{"formula": "CrMn2FeP4", "sg": "#9", "xc": "r²SCAN", "net magnetic moment [μB per atom]": 0.79}